Computed values

hexagonal dipalladium silicide / optB86b-vdW / conventional cell volume (Z = 3) 127.8 Å³
Mg₂Ir₃Ge (space group P-3m1, trigonal) / r2SCAN / conventional cell volume (6 atoms) 85.08 Å³
MgNiGe2O6 (space group R3) / r2SCAN+U / conventional cell volume (hexagonal axes) 289.8 Å³ / number of formula units Z 3 / volume per atom 9.660 Å³
Bi₅CoFe₄O₁₅ (space group P1, triclinic) / r2SCAN+U / conventional cell volume (25 atoms) 337.8 Å³
C₆F₄S₄ (space group P2₁/c, monoclinic) / rVV10 / conventional cell volume (Z = 2) 428.5 Å³
CaPbTe₂ (space group I4₁/amd, tetragonal) / r2SCAN+rVV10 / conventional cell volume (16 atoms) 532.3 Å³ / volume per atom 33.27 Å³
GdBSiO₅ (space group P3₁21, trigonal) / PBE+U / conventional cell volume 263.8 Å³ / number of atoms in the cell 24
LuWO₄ (space group P2/c, monoclinic) / r2SCAN+U+rVV10 / conventional cell volume 139.9 Å³ / number of formula units Z 2
LiNi₄O₅ (space group I4/m, tetragonal) / r2SCAN / conventional cell volume (Z = 2) 174.4 Å³
AgNi2AlTe4 (space group I-42m) / MACE-MPA-0 (machine-learned potential) / conventional cell volume 436.8 Å³ / number of formula units Z 2 / volume per atom 27.30 Å³
LiKSO₄ (space group I-4, tetragonal) / r2SCAN+D4 / conventional cell volume (Z = 2) 217.8 Å³ / volume per atom 15.55 Å³
TaNbCoSi₂ (space group Imm2, orthorhombic) / mBEEF / conventional cell volume (10 atoms) 136.2 Å³